DFT results

crystal; space group; case; theory; remark; result
tetragonal BaLaZr3Os2SnS; P4/nmm, No. 129; -; DFT-PBEsol; -; "crystallographic density Dx 8.20 g/cm³; decomposition energy (negative if stable) 32 meV/atom; DOS at EF 0.58 per eV per atom"
amorphous Ta19Zr11.2O69.8; -; -; r²SCAN+rVV10; a learned potential made the glass; "dens. 6.962 g/cm³; tensile modulus 94.156 GPa; average cation CN 5.961; mean bond length 2.035 Å; energy of formation -3.233 eV per atom"
tetragonal La11Sn10; I4/mmm, No. 139; -; DFT-r2SCAN; -; "crystallographic density Dx 6.55 g/cm³; decomposition energy (negative if stable) 14 meV/atom; cohesive energy Ec 4.52 eV per atom; DOS at EF 0.56 per eV per atom"
monoclinic Ti18Pt42F; C2/m, No. 12; no spin; DFT-r2SCAN; -; "crystallographic density Dx 16.30 g/cm³; cohesive energy Ec 6.23 eV per atom; DOS at EF 0.352 per eV per atom"
triclinic ordered AuInTe1.5Se0.5; P1, No. 1; -; DFT-r2SCAN; -; "crystallographic density Dx 7.221 g/cm³; mean nearest-neighbour distance 2.642 Å; lattice parameter a 4.531 Å; b 7.369 Å; c 7.654 Å; mean Te–neighbor distance (3 nearest neighbors) 2.738 Å"
orthorhombic BaB2C5; Amm2, No. 38; -; r²SCAN+rVV10; -; "crystallographic density Dx 3.41 g/cm³; decomposition energy (negative if stable) 34 meV/atom; cohesive energy Ec 6.91 eV per atom; DOS at EF 0.02 per eV per atom"
trigonal CsSc10Te12; P-3, No. 147; -; DFT-r2SCAN; -; "crystallographic density Dx 5.36 g/cm³; decomposition energy (negative if stable) 5 meV/atom; cohesive energy Ec 4.37 eV per atom; DOS at EF 0.49 per eV per atom"
orthorhombic CaHg2O3; Cmcm, No. 63; -; DFT-r2SCAN; -; "crystallographic density Dx 8.17 g/cm³; decomposition energy (negative if stable) 27 meV/atom; cohesive energy Ec 3.31 eV per atom"
tetragonal KTaN2; I-42d, No. 122; -; DFT-r2SCAN; -; "crystallographic density Dx 5.590 g/cm³; mean nearest-neighbour distance 2.175 Å; lattice parameter a 5.841 Å; c 8.640 Å; mean bond length between the K site and its 4 nearest neighbours 2.890 Å"
orthorhombic PtTiSF6; C222_1, No. 20; -; r²SCAN+U+rVV10; -; "crystallographic density Dx 5.29 g/cm³; decomposition energy (negative if stable) 81 meV/atom; DOS at EF 0.14 per eV per atom"
LiAg40Au15; P1; -; DFT-r2SCAN; -; "crystallographic density Dx 12.45 g/cm³; decomposition energy (negative if stable) 19 meV/atom; cohesive energy Ec 3.05 eV per atom; DOS at EF 0.26 per eV per atom"
U3Sb2Te; P-3m1; -; r²SCAN+rVV10; -; "crystallographic density Dx 9.69 g/cm³; decomposition energy (negative if stable) -10 meV/atom; cohesive energy Ec 5.11 eV per atom; DOS at EF 0.26 per eV per atom"
InCu; P63/mmc; -; DFT-r2SCAN; -; "crystallographic density Dx 7.964 g/cm³; mean nearest-neighbour distance 2.585 Å; lattice parameter a 4.176 Å; c 4.925 Å; mean In–neighbor distance (6 nearest neighbors) 2.707 Å"
triclinic Co13Au2; P-1, No. 2; -; DFT-r2SCAN; -; "crystallographic density Dx 10.73 g/cm³; decomposition energy (negative if stable) 113 meV/atom; cohesive energy Ec 4.44 eV per atom; DOS at EF 0.78 per eV per atom"
tetragonal Cu5In2Sn; I4/mmm, No. 139; -; DFT-r2SCAN; -; "crystallographic density Dx 8.852 g/cm³; mean nearest-neighbour distance 2.737 Å; lattice parameter a 6.572 Å; c 5.787 Å; mean bond length between the Cu site and its 10 nearest neighbours 2.768 Å"
rhombohedral In5N3PAs; R3m, No. 160; -; DFT-r2SCAN; -; "crystallographic density Dx 6.089 g/cm³; mean nearest-neighbour distance 2.277 Å; lattice parameter a 3.787 Å; c 47.55 Å; average first-shell bond length around the In site 2.313 Å"
monoclinic Co4Ge; C2/c, No. 15; -; DFT-PBEsol; -; "crystallographic density Dx 9.368 g/cm³; mean nearest-neighbour distance 2.328 Å; lattice parameter a 4.692 Å; b 11.15 Å; c 4.696 Å; conventional unit-cell parameter β 117.2 °"
Mo5N6; P6322; -; r²SCAN+rVV10; -; "crystallographic density Dx 8.23 g/cm³; cohesive energy Ec 6.02 eV per atom; DOS at EF 0.05 per eV per atom"
KGaTe2; Cc; -; r²SCAN+rVV10; -; "crystallographic density Dx 4.32 g/cm³; decomposition energy (negative if stable) 13 meV/atom; cohesive energy Ec 3.07 eV per atom"
amorphous germanium-arsenic-selenium (25 at.% Ge, 40 at.% As and 35 at.% Se); -; -; r²SCAN+rVV10; a learned potential made the glass; "dens. 4.625 g/cm³; tensile modulus 25.520 GPa; average coordination number 2.890; mean bond length 2.446 Å; energy of formation -0.040 eV per atom"
monoclinic CaLaMnNbO6; Pc, No. 7; -; r²SCAN+U; -; "crystallographic density Dx 5.48 g/cm³; decomposition energy (negative if stable) -14 meV/atom"
monoclinic CrRuO4; P2/c, No. 13; -; r²SCAN+U; -; "crystallographic density Dx 5.96 g/cm³; decomposition energy (negative if stable) 5 meV/atom"
orthorhombic AgHgBr3; Cmc2_1, No. 36; -; r²SCAN+rVV10; elastically unstable; crystallographic density Dx 6.25 g/cm³
triclinic FeNb2O7; P1, No. 1; -; r²SCAN+U+rVV10; -; "crystallographic density Dx 4.43 g/cm³; decomposition energy (negative if stable) 142 meV/atom"